DFT results

HfZrCr3Mo in R3m, #160 was studied in PBEsol+DMFT, where its electronic heat capacity coefficient γ equals 10.122 mJ/(mol K²).
Within PBEsol+DMFT, Na2CuSbS4 in Amm2, #38 is found to have an electronic heat capacity coefficient γ of 8.504 mJ/(mol K²).
V4Au in I4/m was studied in PBEsol+DMFT, where its electronic heat capacity coefficient γ equals 18.450 mJ/(mol K²).
MoGe in P213, #198 was studied in PBEsol+DMFT, where its electronic heat capacity coefficient γ equals 3.934 mJ/(mol K²).
Within PBEsol+DMFT, Lu2PdAg in P4/mmm, #123 is found to have an electronic heat capacity coefficient γ of 5.376 mJ/(mol K²).
Within PBEsol+DMFT, TiCo2Sn in P4/mmm, #123 (+1% isotropic strain within the (001) plane) is found to have an electronic heat capacity coefficient γ of 29.776 mJ/(mol K²).
RuAgO4 in I41/a, #88 was studied in PBEsol+DMFT, where its electronic heat capacity coefficient γ equals 7.638 mJ/(mol K²).
Within PBEsol+DMFT, Ni3IrCo4 in C222, #21 is found to have an electronic heat capacity coefficient γ of 144.16 mJ/(mol K²).